Computed values

formula; symmetry; case; theory; result
Ba3Ga2Sb4; C2/m, no. 12; electrons in the conduction band; HSE06 with spin–orbit coupling; "Seebeck coefficient (1e+18 cm⁻³ doping, 600 K) -4 uV/K; Seebeck coefficient (1e+20 cm⁻³ doping, 600 K) -12 uV/K; Seebeck coefficient (1e+21 cm⁻³ doping, 600 K) -21 uV/K"
shortite Na2Ca2(CO3)3; -; electrons in the conduction band; r2SCAN with spin–orbit coupling; "Seebeck coefficient (1e+18 cm⁻³ doping, 600 K) -546 uV/K; Seebeck coefficient (1e+19 cm⁻³ doping, 600 K) -349 uV/K; Seebeck coefficient (1e+20 cm⁻³ doping, 600 K) -165 uV/K; Seebeck coefficient (1e+21 cm⁻³ doping, 600 K) -43 uV/K"